According to r²SCAN, CoO(OH) [Pnnm] has a volume of the conventional unit cell of 121.6 Å³ and a number of formula units Z of 4. At the r²SCAN+rVV10 level, Y$_{8}$ZnP$_{3}$Te$_{4}$ [R$\bar{3}$m] shows a unit cell volume (hexagonal axes) of 1248 Å³ and a number of atoms in the cell of 48. At the HSE level, Ru2Pd2SbAs [P-4m2] shows a conventional cell volume of 101.1 Å³, a number of formula units Z of 1 and a volume per atom of 16.85 Å³. According to PET-MAD-S 1.6 (machine-learned potential), TlInSSe [P4/mmm] has a unit cell volume (Z = 1) of 99.52 Å³.